HfWVC3 [P3m1]; DFT-PBE; volume of the conventional unit cell (Z = 1) 63.79 Å³
orthorhombic CsLiAu2F8 [#44]; DFT-HSE06; volume of the conventional unit cell 459.5 Å³; number of formula units Z 2; volume per atom 19.14 Å³